Simulation summary

DFT-r2SCAN gives hexagonal As$_{3}$Ga$_{3}$La$_{10}$ (No. 189) a maximum ρλ over the transport axes of 42.8 ×10⁻¹⁶ Ω m² and a transport spin polarisation of -11 %.
DFT-r2SCAN gives Ca2AgGa6Sn (P-4m2) a maximum ρλ over the transport axes of 90.1 ×10⁻¹⁶ Ω m².